First-principles data

the study of a defect in DD-RSH-CAM (with r²SCAN's lattice and size correction) predicts that a S vacancy in AgCd₂BS₄ (I-42m, No. 121) has a depth of the defect donor level below the conduction band edge (DD-RSH-CAM functional) of 1.64 eV and a depth of the deepest anion vacancy level from the nearest band edge (DD-RSH-CAM) of 1.09 eV.
a hydrogen-like model (on r²SCAN+rVV10's band mass) gives Ag in an interstitial position in Cd₂ZnSe₃ (Imm2, No. 44) (remark: a hydrogen-like estimate) a depth of the defect donor level below the conduction band edge (DD-RSH-CAM functional) of 0.02 eV and a depth of the deepest CTL from the closest band edge (DD-RSH-CAM functional) of 0.02 eV.
the study of a defect in DD-RSH-CAM (in r²SCAN's lattice) gives a P-for-S substitution in zinc-blende ZnS (F-43m, No. 216) a depth of the defect donor level below the conduction band edge (DD-RSH-CAM functional) of 3.43 eV, an EA − E_VBM of the defect (DD-RSH-CAM) of 1.49 eV and a depth of the deepest CTL from the closest band edge (DD-RSH-CAM functional) of 1.49 eV.